First-principles data

Within DFT-r2SCAN, Sc₆RuSb₂ in P6̄2m, hexagonal is found to have a 5p orbital population per Sb atom (occupied states) of 4.1 and a Sb 5p-band center vs. EF (occupied states) of -3.34 eV.
P4̄m2 InGaSb₂(100) [zincblende (110)] covered by P4̄m2 InGaP₂(112) [zincblende (110)] was studied in r²SCAN+rVV10 with HSE06 band edges, where its Ev(film) - Ev(substrate) equals -0.666 eV and its Ec(film) - Ec(substrate) equals 1.00 eV.
CeRh₃ in Pm3̄m, cubic was studied in DFT-r2SCAN, where its unscreened plasma energy ħω_pl equals 5.5 eV, its Fermi velocity vF (rms) equals 0.49 ×10⁶ m/s, its ω_log equals 14 meV, its coupling-weighted RMS phonon energy equals 16 meV, its λ⟨(ħω)²⟩ equals 78 meV² and its phonon energy at which the cumulative electron-phonon coupling λ(ω) reaches half its total equals 15 meV.
Within DFT-r2SCAN, SrRh₆B₄ in P6/mmm, hexagonal is found to have a real permittivity ε′ at 633 nm of -2.5 and an imaginary part of the dielectric function at 633 nm of 15.
Within r²SCAN+rVV10, a Fm3̄m Cu(111)/R3̄m NaTlO₂(101̄4) stack (remark: this method failed a lab check: work of separation) is found to have a work of interfacial separation of 1.45 J/m2.
Within the RPA on formation and cohesion (on r²SCAN's orbitals), C₅H₁₁PN₂F₄ in P1̄, triclinic is found to have a RPA cohesive energy of 3.97 eV per atom and an E_f (RPA) of -0.62 eV per atom.
I41/a HfGeO4(001) on R-3c MgCO3(10-14) was studied in r²SCAN+rVV10 with HSE06 band edges, where its Ev(film) - Ev(substrate) equals -0.24 eV and its Ec(film) - Ec(substrate) equals -1.15 eV.
The (331) surface of Pd2HgPb in Fm-3m was studied in r²SCAN+rVV10, where its surface energy γ equals 1.02 J/m2.
Within DFT-HSE06, C_As in In₂AlAs₃ in I4̄m2, tetragonal (site 4f at 0 0.5 0.57) is found to have a (0/-1) level relative to the valence band maximum of 0.03 eV and a (0/-1) level's depth below the conduction band minimum of 1.09 eV.
Within DFT-r2SCAN, Cu₃AsSe₄ in I4̄2m, tetragonal is found to have a rigidity modulus of 26 GPa and an elastic modulus of 70 GPa. Experiment gives it a shear modulus of 25.2 GPa (298 K, ultrasound) and a Young's modulus of 70 GPa (298 K).
CaLaFeTaO₆ in Pc, monoclinic was studied in r²SCAN+U, where its maximum local spin magnetic moment μ_spin within a sphere equals 3.45 Bohr magnetons and its relative energy of the lowest-lying non-altermagnetic spin structure (lowest altermagnet taken as zero) equals -3.4 meV per magnetic atom.
Within r²SCAN+rVV10 shifted to the HSE06 gap, KVH₂Cl₈ in P1̄, triclinic is found to have a refractive index n at 52° from [100] (λ = 589 nm) of 2.53, a n at 589 nm along the indicatrix axis 30° from the crystallographic c axis of 2.55 and a refractive index at 589 nm in a direction 35° from the b axis of 3.39.